Calculations on rhenium aluminum silicide (ReAlSi) (I4mm) with DFT-r2SCAN yield a calculated minimum direct energy gap of 1.08 eV.